First-principles data

1. PtN4H6O4 in C2/m: r²SCAN+rVV10 E_hull 278 meV atom⁻¹, atomization energy per atom 3.82 eV per atom, mass per unit volume 3.79 g/cc, E_form (SOC) -0.440 eV per atom
2. MgCa2O2Br2 in I4/mmm: r²SCAN+rVV10 E_hull 64 meV atom⁻¹, atomization energy per atom 4.86 eV per atom, mass per unit volume 3.84 g/cc
3. Ge5F12 in P21/c: r2SCAN E_hull 0.0 meV atom⁻¹, atomization energy per atom 4.08 eV per atom, mass per unit volume 3.83 g/cc
4. ZnPbCs2Br6 in Fm-3m: r²SCAN+rVV10 E_hull 48 meV atom⁻¹, atomization energy per atom 2.97 eV per atom, mass per unit volume 4.94 g/cc, E_form (SOC) -1.420 eV per atom
5. IrCa3O6 in R-3: r2SCAN E_hull 0.0 meV atom⁻¹, atomization energy per atom 5.41 eV per atom, mass per unit volume 4.91 g/cc, E_form (SOC) -2.373 eV per atom
6. C13H10ClNO in P-1: r²SCAN+rVV10 E_hull 225 meV atom⁻¹, atomization energy per atom 5.21 eV per atom, mass per unit volume 1.51 g/cc
7. TlK2Cs3Br6 in C2/m: r²SCAN+rVV10 E_hull 36 meV atom⁻¹, atomization energy per atom 3.10 eV per atom, mass per unit volume 3.94 g/cc, E_form (SOC) -1.797 eV per atom
8. ScVO8Se2 in P21/c: r2SCAN E_hull 0.0 meV atom⁻¹, atomization energy per atom 4.99 eV per atom, mass per unit volume 3.89 g/cc [measured: density 3.647 g/cm³ (β, calculated from X-ray cell)]